Computed values

Crystal; Symmetry; Theory; Remark; B/G; Longitudinal wave speed cL [km/s]; Transverse sound velocity [km/s]; Debye velocity [km/s]; Debye temperature [K]; Minimum lattice contribution to the thermal conductivity [W/(m·K)]; measured
Sr2Pd2Ga; Immm; DFT (r2SCAN); metallic, and in good metals electrons carry most of the heat; 2.18; 3.69; 1.97; 2.20; 226; 0.51; -
ScBiS2; #166; DFT (r2SCAN); metallic, and in good metals electrons carry most of the heat; 3.02; 4.21; 2.02; 2.27; 232; 0.54; -
Al2Rh3Zr; #123; DFT (r2SCAN); metallic, and in good metals electrons carry most of the heat; 2.22; 6.09; 3.23; 3.61; 440; 1.2; -
C18H32Cl2CoN12O4; #2; r²SCAN+rVV10; -; 2.65; 3.74; 1.87; 2.10; 294; 0.92; -
NiCa2F6; #136; r²SCAN+U; -; 2.97; 6.14; 2.96; 3.32; 409; 1.1; -
Ga3RhBa3; #12; DFT (r2SCAN); metallic, and in good metals electrons carry most of the heat; 2.28; 2.73; 1.44; 1.61; 153; 0.32; -
Ga2TeS4; #87; r²SCAN+rVV10; -; 1.09; 3.95; 2.54; 2.79; 292; 0.62; -
orthorhombic NiLi2O2; -; r²SCAN+U; -; 1.91; 7.02; 3.90; 4.34; 616; 1.9; -
Cu5PdY6; #65; DFT (r2SCAN); metallic, and in good metals electrons carry most of the heat; 2.18; 4.45; 2.38; 2.65; 287; 0.68; -
BaCa2MgSi2O8; P-3; DFT (r2SCAN); -; 1.73; 7.04; 4.02; 4.47; 575; 1.6; -
C11H8O4; #2; r²SCAN+rVV10; -; 2.04; 3.74; 2.04; 2.27; 320; 0.97; -
Cr3CoMg2S8; #166; DFT (r2SCAN); -; 2.46; 6.46; 3.32; 3.72; 420; 1.1; -
PtRh2Y; #166; DFT (r2SCAN); metallic, and in good metals electrons carry most of the heat; 2.51; 4.94; 2.52; 2.83; 324; 0.83; -
Sr8Si11; Imm2; DFT (r2SCAN); metallic, and in good metals electrons carry most of the heat; 1.42; 5.26; 3.17; 3.51; 354; 0.74; -
Mn3NiZn2O8; #12; r²SCAN+U; -; 2.65; 7.04; 3.53; 3.96; 539; 1.6; -
CrErO4; #88; r²SCAN+U; -; 2.54; 6.08; 3.09; 3.46; 458; 1.3; -
Cr2Ga3Y3O12; #230; r²SCAN+U; -; 1.99; 7.30; 4.01; 4.47; 588; 1.7; -
Sr2Ir3PtGa4; P-4m2; DFT (r2SCAN); metallic, and in good metals electrons carry most of the heat; 3.00; 4.07; 1.96; 2.20; 245; 0.62; -
Al30Mg23; #148; DFT (r2SCAN); metallic, and in good metals electrons carry most of the heat; 3.03; 6.28; 3.01; 3.38; 378; 0.97; -
AlCuPt; #12; DFT (r2SCAN); metallic, and in good metals electrons carry most of the heat; 3.52; 4.64; 2.11; 2.38; 297; 0.87; -
GaZn2PN4; #82; DFT (r2SCAN); -; 1.82; 7.84; 4.42; 4.92; 666; 1.9; -
Zn5MgSc2; #38; DFT (r2SCAN); metallic, and in good metals electrons carry most of the heat; 1.95; 4.94; 2.73; 3.04; 352; 0.88; -
Sc6RhIn2; P-62m; DFT (r2SCAN); metallic, and in good metals electrons carry most of the heat; 2.02; 4.98; 2.72; 3.04; 320; 0.73; -
NiK2Cl4; #139; r²SCAN+U+rVV10; -; 2.21; 4.28; 2.27; 2.54; 258; 0.57; -
Ag9Zn2Al; P4/mmm; DFT (r2SCAN); metallic, and in good metals electrons carry most of the heat; 3.57; 3.94; 1.78; 2.00; 234; 0.64; -
Al3MgCa; #119; DFT (r2SCAN); metallic, and in good metals electrons carry most of the heat; 1.33; 7.09; 4.34; 4.79; 507; 1.1; -
Au2AgF12; #2; r²SCAN+rVV10; -; 2.52; 2.52; 1.28; 1.44; 180; 0.50; -
HfCu4S4; #121; DFT (r2SCAN); -; 2.20; 4.75; 2.53; 2.82; 320; 0.79; -
ZnBa5; #12; DFT (r2SCAN); metallic, and in good metals electrons carry most of the heat; 1.45; 2.27; 1.36; 1.50; 118; 0.19; -
nickel orthotitanate (Ni2TiO4); #227; r²SCAN+U; -; 2.62; 7.52; 3.78; 4.24; 578; 1.8; -
Rh2EuAs2; #139; DFT (r2SCAN); metallic, and in good metals electrons carry most of the heat; 2.88; 3.76; 1.83; 2.06; 229; 0.58; -
zinc (Zn); #194; DFT (r2SCAN); metallic, and in good metals electrons carry most of the heat; 1.74; 4.07; 2.32; 2.58; 313; 0.81; "Zn (hcp, P63/mmc): transverse speed of sound = 2353 m/s, or 2.353 km/s (polycrystal); Zn (phase not stated): longitudinal speed of sound = 4.21 km/s (bulk (plate) velocity), Debye temperature = 327 K (limit as T approaches 0 K)"